- Bi$_7$La$_3$ (space group Cmmm): DFT (PBEsol) unit cell volume (Z = 2) 610.8 Å³
- Pb3SnHf2O9 (space group P4/mmm): MACE-MPA-0 (machine-learned potential) unit cell volume (Z = 1) 213.5 Å³
- PTe$_2$Ti$_2$ (space group P$\bar{3}$c1): r2SCAN+rVV10 unit cell volume (Z = 14) 1592 Å³, volume per atom 22.74 Å³
- InSbNi2O6 (space group R3): r2SCAN meta-GGA unit cell volume (hexagonal axes, 30 atoms) 331.0 Å³
- FNbSe$_2$ (space group P4/mmm): DFT (PBEsol) unit cell volume 99.74 Å³, number of atoms in the cell 4, volume per atom 24.93 Å³
- AgPtScZn (space group F$\bar{4}$3m): r2SCAN meta-GGA unit cell volume (16 atoms) 264.6 Å³
- monoclinic sodium lithium uranium telluride Na3LiU2Te6 (space group C2/m): r2SCAN+rVV10 unit cell volume (24 atoms) 744.2 Å³
- GaInSb$_2$ (space group Ima2): PET-OMAD-S (machine-learned potential) unit cell volume 1009 Å³, number of formula units Z 8, volume per atom 31.55 Å³
- Co$_3$MoNi$_4$ (space group I4/mmm): DFT (PBEsol) unit cell volume 174.0 Å³, number of formula units Z 2
- Cl$_5$K$_2$Pd (space group P4/mmm): HSEsol unit cell volume 225.5 Å³, number of atoms in the cell 8
- GeSi$_3$TaTi (space group C2): MACE-MPA-0 (machine-learned potential) unit cell volume 177.4 Å³, number of formula units Z 2
- O$_3$SrTi (space group P4mm): AM05 unit cell volume 59.53 Å³, number of atoms in the cell 5, volume per atom 11.91 Å³